Simulation summary

MoReS2Se2 (Cm) by rev-vdW-DF2 -> unit-cell volume 229.3 Å³, number of atoms in the cell 12
Fe₂O₅V (P2₁/c) by r2SCAN+U -> volume of the conventional unit cell (Z = 4) 392.6 Å³
GeSiZr₂ (Pmn2₁) by PET-OMat-S (machine-learned potential) -> unit cell volume 147.0 Å³, number of formula units Z 2
AlCl₃ (aluminium chloride) (C2/m) by PET-MAD-S 1.6+D3(BJ) (machine-learned potential) -> cell volume 353.3 Å³, number of atoms in the cell 16
MoS₂Se₂Sn (P2/m) by rev-vdW-DF2 -> conventional cell volume (Z = 1) 132.4 Å³
Ba₃Bi₂O₅Se (P4/mmm) by PBEsol -> volume of the conventional unit cell 230.3 Å³, number of atoms in the cell 11
Tl3BaCl5 (I4/mmm) by r2SCAN+rVV10 -> conventional cell volume (Z = 4) 1055 Å³
AsGa₂Sb (Pmc2₁) by r²SCAN -> unit cell volume (8 atoms) 205.6 Å³
As₂CsF₈K (C2) by PBEsol -> unit cell volume 453.4 Å³, number of formula units Z 2, volume per atom 18.89 Å³
S₅Te₃Ti₄ (P3m1) by rev-vdW-DF2 -> conventional cell volume (12 atoms) 264.5 Å³
Al₂S₃ (aluminium sulfide) (R3) by PBEsol+D3(BJ) -> cell volume V (hexagonal axes, 30 atoms) 604.0 Å³, volume per atom 20.13 Å³
GaTa2V2Se8 (Imm2) by r²SCAN -> unit cell volume 569.1 Å³, number of formula units Z 2, volume per atom 21.89 Å³
CuNb₂Sb₃ (P4̄m2) by HSE06 -> unit cell volume (Z = 1) 117.3 Å³
Si₁₁Sn (C222) by PBEsol -> volume of the conventional unit cell (Z = 2) 385.7 Å³, volume per atom 16.07 Å³
GdHgIn6 (Fm-3m) by r²SCAN -> cell volume 815.4 Å³, number of atoms in the cell 32
Dy₃Lu₂Te₇ (C2/m) by r²SCAN -> conventional cell volume (Z = 2) 751.7 Å³
CSe₂ (carbon diselenide) (P6₃/mmc) by BEEF-vdW -> unit cell volume (6 atoms) 104.1 Å³, volume per atom 17.35 Å³
AsSbSnTe (R3m) by rev-vdW-DF2 -> volume of the conventional unit cell (hexagonal axes) 349.6 Å³, number of formula units Z 3
Br₆Mg₂Zr (P3m1) by r²SCAN -> volume of the unit cell (Z = 1) 244.2 Å³, volume per atom 27.13 Å³
VO₂F (vanadium dioxyfluoride) (Cmcm) by r2SCAN+U -> volume of the unit cell (16 atoms) 221.4 Å³
ZnCo2In (P4/mmm) by HSEsol -> volume of the conventional unit cell (4 atoms) 50.76 Å³, volume per atom 12.69 Å³
Te2AsPSe (C2/m) by r2SCAN+D3(BJ) -> cell volume V (20 atoms) 508.8 Å³
Al₆AsP₅ (R3) by SevenNet-0 (machine-learned potential) -> cell volume V (hexagonal axes) 765.4 Å³, number of atoms in the cell 36
Cd5Zn2S6Se (R3m) by Stillinger-Weber (force field) -> cell volume V (hexagonal axes, Z = 3) 996.8 Å³
NTa₃Zn (Cmcm) by HISS -> unit cell volume 280.7 Å³, number of formula units Z 4, volume per atom 14.03 Å³
AgCa₂Cu₂ (C2/c) by r2SCAN+D3(BJ) -> cell volume V (Z = 4) 412.4 Å³
WC-type molybdenum mononitride (P6̄m2) by PBE -> volume of the unit cell (2 atoms) 20.30 Å³
GeK₄P₄S₁₂ (C2/c) by r2SCAN+rVV10 -> unit cell volume (Z = 4) 2126 Å³
fcc gallium by r²SCAN -> volume of the unit cell 70.91 Å³, number of atoms in the cell 4
Hf₃Si₄Zr (Pm) by r²SCAN -> volume of the conventional unit cell 136.6 Å³, number of atoms in the cell 8
rhombohedral K₂O₃Sn₂ (R3̄m) by r²SCAN -> unit cell volume (hexagonal axes) 446.9 Å³, number of formula units Z 3, volume per atom 21.28 Å³
A7 phosphorus by r²SCAN -> volume of the conventional unit cell (hexagonal axes) 96.77 Å³, number of atoms in the cell 6, volume per atom 16.13 Å³